{"compound": "Re4B5", "space_group": "P63/mmc", "method": "DFT (r2SCAN)", "conventional cell volume (18 atoms) [Å³]": 181.3, "volume per atom [Å³]": 10.07}